Calculations on Cs2U3ReO12 (space group R-3m) with r2SCAN+U yield a volume of 18.8 Å³/atom. Calculations on cubic ZnS(100) with a monoclinic NbTe2(20-1) overlayer with r2SCAN+rVV10 (remark: this method failed a lab check: work of separation) yield a work of separation of 0.33 J/m². With PBEsol, we obtain for O3-sodium cobalt oxide (+1% uniaxial strain along [1-100], other dimensions held) a calculated smallest direct gap of 0.899 eV. Calculations on hafnium silicon selenide (HfSiSe) (space group P4/nmm) with PBEsol with spin–orbit coupling yield a plasma energy of 2.5 eV, a root mean square Fermi speed of 0.55 ×10⁶ m/s, a coupling weighted logarithmic mean phonon energy of 21 meV, a coupling weighted root mean square phonon energy of 27 meV, a lambda times mean square phonon energy of 110 meV² and a phonon energy below which half of lambda lies of 21 meV. With r2SCAN, we obtain for MnRh4Ga5 (space group P4/mmm) a plasma frequency of 3.86 eV, a rms Fermi velocity of 5.12 ×10⁵ m/s, a resistivity times mean free path of 19.6 ×10⁻¹⁶ Ω m², a lowest plasma frequency of 3.70 eV, a highest plasma frequency of 3.94 eV and a resistivity times mean free path along best axis of 18.5 ×10⁻¹⁶ Ω m². Calculations on TiNi2Si6 (space group P-3m1) (-3% biaxial strain in the (0001) plane) with PBEsol+DMFT yield a largest lasting moment of a d shell in the paramagnet of 0.159 μB, a largest instantaneous moment of a d shell of 1.652 μB and a mass enhancement of the quasiparticles of 1.095. With r2SCAN, we obtain for SrFeOS (space group P21/m) a mean Bader charge (Sr) of 1.52 e, a mean Bader charge (Fe) of 1.26 e, a mean Bader charge (O) of -1.37 e and a mean Bader charge (S) of -1.41 e. With r2SCAN, we obtain for ZrIrSi (space group P-62m) a density of 10.38 g/cm³, a mean distance to the nearest neighbour of 2.619 Å, a lattice constant a of 6.860 Å, a lattice constant c of 3.668 Å and a mean distance from the Si site to its 4 nearest neighbours of 2.567 Å.